Calculated properties

B3N2P [C222, no. 21] | PBEsol | polycrystalline longitudinal sound velocity: 13.46 km/s | transverse wave speed cT in a polycrystalline solid: 8.655 km/s | θD^el: 1435 K
Hf3Cr2In3 [Immm] | PBEsol (remark: not the ground state) | polycrystalline longitudinal sound velocity: 4.013 km/s | transverse wave speed cT in a polycrystalline solid: 2.102 km/s | θD^el: 263.6 K